DFT results

At the MACE-MPA-0 (machine-learned potential) level, WMoO6 [Pmma, no. 51] shows a unit cell volume of 233.3 Å³ and a number of atoms in the cell of 16.